Ca2NiPtO6 (space group C2/m) by r2SCAN+U → g(EF) 0.44 per eV per atom
LaPt5Si3 (space group Cmcm) by r2SCAN meta-GGA → g(EF) 0.30 per eV per atom
YRhPtIn (space group F-43m, #216) by r2SCAN meta-GGA → g(EF) 0.67 per eV per atom
Ba4NiFe3O12 (space group R-3m, #166) by r2SCAN+U → g(EF) 0.13 per eV per atom